First-principles data

trigonal HfNb$_{3}$V$_{2}$N$_{6}$ (space group #156) was studied in HSE, where its cell volume V (Z = 1) equals 119.3 Å³.

Within PET-OMat-S (machine-learned potential), tetragonal MgRhNi$_{2}$C (space group #123) is found to have a volume of the unit cell (Z = 1) of 59.24 Å³ and a volume per atom of 11.85 Å³.

Within r²SCAN, tetragonal Ti$_{4}$SiSb$_{2}$ (space group #140) is found to have a volume of the conventional unit cell (Z = 4) of 520.5 Å³ and a volume per atom of 18.59 Å³.

orthorhombic ScTi$_{2}$Mn (space group #71) was studied in r²SCAN, where its cell volume V (8 atoms) equals 146.5 Å³.

Within GGA-PBEsol, orthorhombic RbAc$_{2}$CuSeS$_{3}$ (space group #63) is found to have a volume of the unit cell (32 atoms) of 913.6 Å³.

Within r²SCAN, cubic Y$_{4}$RuCd (space group #216) is found to have a unit cell volume (96 atoms) of 2526 Å³.

Within r²SCAN, rocksalt LaS is found to have a conventional cell volume of 204.2 Å³, a number of formula units Z of 4 and a volume per atom of 25.52 Å³.

Within r2SCAN+rVV10, tetragonal CuHgBeAlTe$_{4}$ (space group #82) is found to have a cell volume (Z = 2) of 439.4 Å³.

Within GGA-PBEsol, rhombohedral Mg$_{7}$Se$_{3}$Te$_{4}$ (space group #160) is found to have a unit-cell volume (hexagonal axes) of 1265 Å³ and a number of formula units Z of 3.

tetragonal SrCo$_{2}$Ga$_{2}$ (space group #139) was studied in HSE, where its volume of the conventional unit cell (Z = 2) equals 179.9 Å³.

CsNaNpI6 (space group P-31c) was studied in r2SCAN+U, where its conventional cell volume equals 961.7 Å³, its number of atoms in the cell equals 18 and its volume per atom equals 53.43 Å³.

Within GGA-PBE, NaLiSiF6 (space group F-43m) is found to have a unit cell volume of 422.3 Å³ and a number of atoms in the cell of 36.